Calculated properties

Within r2SCAN+D3(BJ), Ga8Se5S3 in P3m1 is found to have a unit cell volume of 374.8 Å³ and a number of formula units Z of 1.
NbIrPb in F-43m was studied in DFT-LDA, where its conventional cell volume equals 242.5 Å³ and its number of formula units Z equals 4.
lithium tetrafluoroborate in Cmcm was studied in r2SCAN+rVV10, where its conventional cell volume (Z = 4) equals 232.3 Å³ and its volume per atom equals 9.680 Å³.
Within DFT (PBE), SrNd2Se4 in I-42d is found to have a unit cell volume of 744.2 Å³ and a number of atoms in the cell of 28.
TaWN in P4/nmm was studied in SCAN+rVV10, where its unit cell volume equals 73.53 Å³ and its number of formula units Z equals 2.
Within r2SCAN+rVV10, GeTeSe4 in R-3m is found to have a cell volume (hexagonal axes, 18 atoms) of 492.1 Å³ and a volume per atom of 27.34 Å³.
Within r2SCAN+rVV10, germanium diselenide in P63mc is found to have a volume of the unit cell of 137.4 Å³ and a number of atoms in the cell of 6.
Within r2SCAN meta-GGA, HoB2 in P6/mmm is found to have a cell volume of 35.70 Å³ and a number of atoms in the cell of 3.
Within r2SCAN meta-GGA, BaCuAuH in P3m1 is found to have a cell volume of 82.96 Å³ and a number of atoms in the cell of 4.
Within r2SCAN+U, Ba2HoCu2CoO7 in Pmmm is found to have a unit cell volume of 172.9 Å³, a number of formula units Z of 1 and a volume per atom of 13.30 Å³.
Within DFT (PBEsol), LaVGeN in P4/nmm is found to have a cell volume V (Z = 2) of 131.4 Å³.
Ti2ZrMoS8 in C2/m was studied in MACE-MPA-0 (machine-learned potential), where its cell volume (Z = 2) equals 485.3 Å³.
Ni3Sn in I4/mmm was studied in DFT (PBEsol), where its cell volume V equals 99.54 Å³ and its number of atoms in the cell equals 8.
HfSn3S5Se3 in R3m was studied in HSE06 hybrid DFT, where its cell volume V (hexagonal axes, Z = 3) equals 897.0 Å³ and its volume per atom equals 24.92 Å³.
TiTaCo3Al3 in P-4m2 was studied in EAM (force field), where its unit cell volume (8 atoms) equals 116.5 Å³.
Within r2SCAN+rVV10, 1T-palladium diselenide in P-3m1 is found to have a unit cell volume of 59.64 Å³ and a number of atoms in the cell of 3.
MgV2Rh3 in P4/mmm was studied in r2SCAN+rVV10, where its unit cell volume equals 83.08 Å³ and its number of formula units Z equals 1.
InCu2PSe4 in I-42m was studied in PET-MAD-S 1.6+D3(BJ) (machine-learned potential), where its conventional cell volume equals 377.1 Å³ and its number of formula units Z equals 2.
Within DFT (PBEsol), PbBiFeZrO6 in Imm2 is found to have a volume of the conventional unit cell (Z = 2) of 280.4 Å³.
Within DFT-LDA, HgMgSe2 in R3m is found to have a conventional cell volume (hexagonal axes) of 323.0 Å³ and a number of atoms in the cell of 12.
Pb4Cu4TeSSe4 in P-1 was studied in r2SCAN meta-GGA, where its volume of the conventional unit cell equals 333.5 Å³, its number of formula units Z equals 1 and its volume per atom equals 23.82 Å³.
CuPdF4 in P21/c was studied in r2SCAN+rVV10, where its cell volume V (12 atoms) equals 151.9 Å³.
NaGeN in P63mc was studied in PET-OMat-S (machine-learned potential), where its unit-cell volume (Z = 2) equals 88.22 Å³ and its volume per atom equals 14.70 Å³.
Within HSE06 hybrid DFT, Li6AsP in P-6m2 is found to have a unit cell volume (8 atoms) of 120.6 Å³.